DFT results

Formula; Space group; Functional; Single-axis rms displacement u_rms (Hf, 298 K) [Å]; Single-axis rms displacement u_rms (Ti, 298 K) [Å]; Single-axis rms displacement u_rms (O, 298 K) [Å]
HfTiO4; P21212; r²SCAN; 0.060; 0.071; 0.073